Calculated properties

intermetallic Ba4SrAu (P2_1/m) was studied in r2SCAN meta-GGA, where its convex hull distance ΔE_hull equals 42 meV/atom, its energy of cohesion equals 2.49 eV/atom, its density equals 4.26 g/cm3 and its DFT+SOC formation energy equals -0.259 eV/atom.

BaScF (C2/c) was studied in r2SCAN meta-GGA (remark: the magnetic order is undecided), where its site magnetic moment (max.) equals 0.61 Bohr magnetons, its magnetisation μ0M equals 0.11 T, its modulus of the electron spin polarization P(EF) equals 9 % and its energetic preference for ferromagnetism over the lowest-lying alternative ordering equals 0.0 meV per magnetic atom.

the tantalum technetium oxide Ta2TcO7 (I-4m2) (u: 3.0, j: 0.4, double counting: following, bands: r2scan, kelvin: 600) was studied in r2SCAN+DMFT at 600 K with U = 3 eV and J = 0.4 eV, paramagnetic, where its DMFT-calculated electronic gap of the paramagnet equals 0.0 eV, its largest persistent on-site moment along one axis in the paramagnetic DMFT solution equals 2.32 Bohr magnetons and its largest equal-time local moment ⟨m_z²⟩^(1/2) from dynamical mean-field theory (DMFT) equals 2.62 Bohr magnetons.

NaAsF4 (P2_1/c) was studied in r2SCAN+rVV10, where its Bader volume averaged over Na sites equals 8.2 Å3, its Bader volume averaged over As sites equals 15.1 Å3 and its Bader volume averaged over F sites equals 15.8 Å3.